DFT results

tetragonal lanthanum silver antimonide LaAgSb2 (P4/nmm, #129) | BLYP | unit cell volume (8 atoms): 234.9 Å³
Zn8S5Se3 (P3m1) | Stillinger-Weber (force field) | unit cell volume: 335.4 Å³ | number of formula units Z: 1